DFT results

tungstenite (tungsten disulphide) (P63/mmc), Mo–N complex (Mo_W–N_S) / HSE06 hybrid DFT (remark: shallow levels aren't counted) / highest charge state in which the defect is stable 0 e / minimum stable charge -1 e
α-quartz SiO2 (P3221), Al on Si's site next to Mg on Si's site / HSE06 hybrid DFT (remark: the host may rearrange around Al_Si–Mg_Si(+2); shallow levels aren't counted) / highest charge state in which the defect is stable 2 e